Within r2SCAN+U, CuBe4CoO6 (space group R3m) is found to have a density of 4.51 g/cm³ and an energy above competing phases of 15 meV/atom.
olivine-type Mg₂SiS₄ (space group Pnma) was studied in GW (G₀W₀@r2SCAN), where its calculated band gap equals 4.94 eV.
Within DFT (LDA), a neutral Bi vacancy (next to 2 Se and 4 Te) in a sheet of Bi4Sb2SeTe8 (30-atom cell, from the pure elements) (remark: doubtful: it includes the strain energy of another functional's geometry) is found to have a formation energy of 2.31 eV.
Rb₄SrF₆ (space group R-3c) was studied in DFT (r2SCAN), where its energy above hull equals 49 meV/atom, its cohesive energy equals 4.11 eV/atom and its density equals 3.84 g/cm³.
the Ca₂ZrO₄(1 1 0) surface (space group Pbam) (top layer Ca, then O) was studied in DFT (r2SCAN), where its outer atoms move out from slab middle (Ca) equals -0.28 Å.
Within r2SCAN+U, CoPd₂ZrO₆ (space group P2/m) is found to have a volume of 11.5 Å³ per atom.
MgCdZn₂O₄ (space group Amm2) was studied in hybrid DFT (HSE06), where its calculated smallest direct gap equals 2.288 eV.
An interstitial copper atom in alpha-rhombohedral boron (in the growth that favours it most) was studied in r2SCAN with HSE06 band edges (remark: further charges may be stable), where its formation energy with Fermi level in mid gap equals 2.13 eV.
Within hybrid DFT (HSE06), rubidium auride (RbAu) (space group Fm-3m) (remark: without LO-TO splitting) is found to have a highest zone-center phonon of 59 cm⁻¹.
MgGa₂ (space group P6₃/mmc) was studied in DFT (r2SCAN), where its permittivity at 633 nm (ε1) equals 19 and its permittivity at 633 nm (ε2) equals 85.
Within r2SCAN+rVV10, amorphous Si50Hf27Al23 oxynitride with 50% N (remark: a learned potential made the glass) is found to have a density of 5.01 g/cm³.
GaGeP (space group P3m1) was studied in hybrid DFT (HSE06), where its lowest optical phonon at the zone centre (negative if imaginary) equals 67.11 cm⁻¹.